{"formula": "orthorhombic SnTe", "sg": "Pnma", "case": "cobalt substitutional on tin (CoSn)", "xc": "HSE06", "ε(-/0) − E_v [eV]": 0.42, "E_c − ε(-/0) [eV]": 0.04}